First-principles data

Crystal, Symmetry, Functional, Result
NaCaBeSi2O6F, P212121, DFT-r2SCAN, cell volume (Z = 4) 542.9 Å³
trigonal CoInMgCl6, No. 149, DFT-r2SCAN, volume of the unit cell 224.8 Å³; number of atoms in the cell 9
rhombohedral ZrCdAu6Se6, No. 146, PET-MAD-S 1.6 (machine-learned potential), "volume of the unit cell (hexagonal axes, Z = 3) 1066 Å³"
Mo (molybdenum), -, r2SCAN+rVV10, unit cell volume (2 atoms) 31.21 Å³; volume per atom 15.61 Å³
tetragonal NiCoP, No. 129, DFT-HSE06, unit cell volume 64.66 Å³; number of formula units Z 2
rhombohedral Ca3Sb2S4Te2, No. 166, rVV10, "unit cell volume (hexagonal axes, Z = 3) 888.9 Å³"
hexagonal InB2, No. 191, DFT-r2SCAN, cell volume V 35.45 Å³; number of atoms in the cell 3
monoclinic PtCr2P, No. 5, DFT-PBE, unit-cell volume 419.8 Å³; number of formula units Z 8
NaLiTaNbO6, R3, DFT-PBEsol, "unit cell volume (hexagonal axes, 30 atoms) 340.4 Å³; volume per atom 11.35 Å³"
monoclinic MoLaN3, No. 11, DFT-r2SCAN, volume of the unit cell 168.7 Å³; number of atoms in the cell 10
monoclinic NpNa2Se3, No. 12, r2SCAN+rVV10, conventional cell volume (Z = 4) 615.4 Å³; volume per atom 25.64 Å³
tetragonal RuCaC, No. 129, DFT-HSE06, volume of the conventional unit cell 114.4 Å³; number of atoms in the cell 6
monoclinic In2HgI8, No. 12, r2SCAN+rVV10, unit cell volume (22 atoms) 919.2 Å³; volume per atom 41.78 Å³
orthorhombic Pr3Ca3Si4, No. 38, DFT-r2SCAN, unit cell volume (20 atoms) 532.0 Å³
rhombohedral ordered Si0.5Ge0.5, No. 166, DFT-r2SCAN, cell volume (hexagonal axes) 513.8 Å³; number of atoms in the cell 24
MgTe, Fm-3m, DFT-PBEsol, volume of the conventional unit cell 206.0 Å³; number of atoms in the cell 8
triclinic MnSb2F12, No. 2, rev-vdW-DF2, unit-cell volume (Z = 1) 207.6 Å³
cubic Pd3EuB, No. 221, DFT-r2SCAN, volume of the conventional unit cell 81.60 Å³; number of atoms in the cell 5
orthorhombic MgSnO2, No. 74, rev-vdW-DF2, unit cell volume (Z = 4) 271.0 Å³; volume per atom 16.94 Å³
orthorhombic Be2Pt, No. 70, DFT-r2SCAN, unit cell volume (Z = 8) 249.6 Å³
NaGeCl3, R3c, r2SCAN+rVV10, "unit-cell volume (hexagonal axes, 30 atoms) 767.1 Å³"
tetragonal PdZr2, No. 140, DFT-r2SCAN, cell volume (12 atoms) 241.9 Å³
tetragonal AlFe2HfSb, No. 99, DFT-PBE, unit cell volume (5 atoms) 85.10 Å³; volume per atom 17.02 Å³
orthorhombic MgSeO4 (magnesium selenate), No. 63, DFT-PBE, volume of the conventional unit cell 306.2 Å³; number of formula units Z 4
monoclinic Zr16Li31N31, No. 8, DFT-r2SCAN, conventional cell volume (Z = 2) 1619 Å³; volume per atom 10.38 Å³
tetragonal ordered Sn0.2Si0.8C, No. 82, DFT-PBEsol, unit-cell volume 225.4 Å³; number of atoms in the cell 20
CdClF, P4/nmm, r2SCAN+rVV10, unit cell volume 98.58 Å³; number of formula units Z 2
cubic PbHgGdLi, No. 216, DFT-r2SCAN, volume of the unit cell (Z = 4) 391.8 Å³
wurtzite zinc monosulfide, -, rev-vdW-DF2, unit cell volume (Z = 2) 80.25 Å³
moncheite (platinum ditelluride), -, DFT (LDA), unit cell volume (3 atoms) 70.44 Å³; volume per atom 23.48 Å³
InAl3P4, Amm2, PET-OMat-S+D3(BJ) (machine-learned potential), unit cell volume 343.2 Å³; number of atoms in the cell 16
monoclinic C4S6, No. 14, rVV10, conventional cell volume 381.9 Å³; number of formula units Z 2